Within PBEsol, half-Heusler LuPtSb is found to have a unit cell volume of 268.6 Å³ and a number of formula units Z of 4.
Within r2SCAN, InGaAl2O6 in Cm is found to have a unit cell volume of 215.0 Å³, a number of formula units Z of 2 and a volume per atom of 10.75 Å³.
Within r2SCAN, Cu2CdSnSe4 in Amm2 is found to have a unit cell volume of 396.2 Å³ and a number of formula units Z of 2.
BaPbAlBiO6 in #216 was studied in r2SCAN, where its unit cell volume (40 atoms) equals 524.7 Å³.
Within CHGNet 0.3.0 (machine-learned potential), CuAu-I-type NiMn is found to have a unit cell volume (Z = 1) of 24.79 Å³.
AuSbS2 in #6 was studied in rev-vdW-DF2, where its unit cell volume (4 atoms) equals 105.7 Å³ and its volume per atom equals 26.43 Å³.
CaMg6Lu in #187 was studied in r2SCAN, where its unit cell volume (8 atoms) equals 202.6 Å³ and its volume per atom equals 25.33 Å³.
Within r2SCAN, Mg4P2ClI in #166 is found to have a unit cell volume (hexagonal axes, 24 atoms) of 525.0 Å³ and a volume per atom of 21.87 Å³.
Within r2SCAN, SrScIn4O8 in #160 is found to have a unit cell volume (hexagonal axes) of 609.8 Å³, a number of atoms in the cell of 42 and a volume per atom of 14.52 Å³.
Within r2SCAN+rVV10, Sc2Si5Sb3 in #11 is found to have a unit cell volume of 945.2 Å³ and a number of atoms in the cell of 40.
ZrCuGe2 in #129 was studied in HSE12s, where its unit cell volume (8 atoms) equals 132.0 Å³.
LuH2Br in R-3m was studied in PET-OMAD-S+D3(BJ) (machine-learned potential), where its unit cell volume (hexagonal axes) equals 321.2 Å³ and its number of formula units Z equals 6.